First-principles data

r2SCAN+rVV10 predicts that the monoclinic Ga2Se3(010)/rhombohedral MgAl2Se4(0001) interface has an ideal work of separation (W_sep) of 0.18 J/m2, a shortest interatomic distance across the interface of 3.54 Å and an interface dipole (ID) of 0.08 eV.

r2SCAN+rVV10 gives Fm-3m NaCl(100) on P63/mmc CaIn2P2(10-12) an ideal work of separation (W_sep) of 0.411 J/m2, a shortest interatomic distance across the interface of 2.77 Å and an interface dipole (ID) of -1.54 eV.

r2SCAN+rVV10 predicts that SrO(001) covered by Mo(110) (remark: this method failed a lab check: a work of adhesion's change between two substrates) has a separation work of 1.20 J/m2, a work of adhesion (lesser of the work of separation and twice the metal surface energy) of 1.20 J/m2 and a wetting angle θ of 130 °.

r2SCAN+rVV10 gives P-3m1 MgCl2(0001) on P4/nmm LaOF(101) an ideal work of separation (W_sep) of 0.222 J/m2, a shortest interatomic distance across the interface of 3.03 Å and an interface dipole (ID) of -0.204 eV.

r2SCAN+rVV10 gives the rock-salt MgO(100)/cubic BAs(100) interface an ideal work of separation (W_sep) of 1.10 J/m2, a shortest interatomic distance across the interface of 1.53 Å and an interface dipole (ID) of -2.70 eV.

r2SCAN+rVV10 predicts that P63/mmc LiNbO2(0001) on P-3m1 SnS2(0001) has an ideal work of separation (W_sep) of 0.841 J/m2, a shortest interatomic distance across the interface of 2.41 Å and an interface dipole (ID) of -3.69 eV.

r2SCAN+rVV10 gives Fm-3m Pd(111) on P-3m1 La2O2Se(0001) (remark: this method failed a lab check: work of separation) an ideal work of separation (W_sep) of 1.43 J/m2.

r2SCAN+rVV10 predicts that the rhombohedral MoS2(0001)/hexagonal WSe2(0001) interface, fit 2 has an ideal work of separation (W_sep) of 0.312 J/m2, a shortest interatomic distance across the interface of 3.43 Å and an interface dipole (ID) of 0.253 eV.

r2SCAN+rVV10 predicts that the orthorhombic CuTe(001)/tetragonal AlGaAs2(100) [zincblende (110)] interface (remark: this method failed a lab check: work of separation) has an ideal work of separation (W_sep) of 0.277 J/m2.

r2SCAN+rVV10 predicts that the hexagonal MoN(10-10)/tetragonal InGaP2(001) [zincblende (100)] interface (remark: this method failed a lab check: work of separation) has an ideal work of separation (W_sep) of 2.05 J/m2.

r2SCAN+rVV10 predicts that the fcc Cu(111)/foordite SnNb2O6(001) interface (remark: this method failed a lab check: work of separation) has an ideal work of separation (W_sep) of 0.913 J/m2.

r2SCAN+rVV10 gives the cubic LaTe(100)/tetragonal Cu2ZnGeS4(001) interface (remark: this method failed a lab check: work of separation) an ideal work of separation (W_sep) of 1.50 J/m2.

r2SCAN+rVV10 predicts that Ta2Si(112) covered by Au(111) has a separation work of 2.96 J/m2, a work of adhesion (lesser of the work of separation and twice the metal surface energy) of 2.45 J/m2, a wetting angle θ of 0 ° and an interface spacing of 2.10 Å.

r2SCAN+rVV10 gives 2L-TaRhTe4 (remark: this method failed a lab check: work of separation) a work of adhesion (Wad) of 0.358 J/m2.

r2SCAN+rVV10 gives the tetragonal BaO2(001)/orthorhombic Ta3N5(110) interface an ideal work of separation (W_sep) of 0.69 J/m2, a shortest interatomic distance across the interface of 1.82 Å and an interface dipole (ID) of -1.35 eV.

r2SCAN+rVV10 predicts that the rock-salt KF(100)/orthorhombic Ca2Ga2O5(110) interface has an ideal work of separation (W_sep) of 0.702 J/m2, a shortest interatomic distance across the interface of 1.89 Å and an interface dipole (ID) of -1.45 eV.

r2SCAN+rVV10 predicts that the tetragonal ZrH2(101)/L12 ScRh3(100) interface has an ideal work of separation (W_sep) of 4.12 J/m2, a shortest interatomic distance across the interface of 1.75 Å and a contact potential across the interface of -1.18 eV.

r2SCAN+rVV10 predicts that the cubic CdS(110)/tetragonal InGaAs2(100) [zincblende (110)] interface has an ideal work of adhesion of 1.30 J/m2, a shortest interatomic distance across the interface of 2.54 Å and an interfacial dipole step Δ_dip of 0.31 eV.

r2SCAN+rVV10 gives the cubic GaSb(100)/orthorhombic RuP2(101) interface an ideal work of separation (W_sep) of 2.16 J/m2, a shortest interatomic distance across the interface of 2.56 Å and an interface dipole (ID) of 0.325 eV.

r2SCAN+rVV10 gives the antiperovskite Ti3AlN(100)/cubic HfRu(100) interface an ideal work of separation (W_sep) of 4.40 J/m2, a shortest interatomic distance across the interface of 2.31 Å and a contact potential across the interface of 0.20 eV.

r2SCAN+rVV10 predicts that the cubic SrPd2(100)/tetragonal HfO2(001) interface (remark: this method failed a lab check: work of separation) has an ideal work of separation (W_sep) of 1.24 J/m2.

r2SCAN+rVV10 predicts that the perovskite KMgH3(110)/orthorhombic LaInO3(100) interface has an ideal work of separation (W_sep) of 2.03 J/m2, a shortest interatomic distance across the interface of 1.93 Å and an interface dipole (ID) of -0.148 eV.

r2SCAN+rVV10 gives the cubic NbC(100)/fluorite-type NiSi2(111) interface an ideal work of separation (W_sep) of 2.20 J/m2, a shortest interatomic distance across the interface of 1.91 Å and a contact potential across the interface of -0.87 eV.

r2SCAN+rVV10 gives the cubic LaPd3(111)/trigonal Ti3O(0001) interface an ideal work of separation (W_sep) of 3.71 J/m2, a shortest interatomic distance across the interface of 2.70 Å and a contact potential across the interface of -1.00 eV.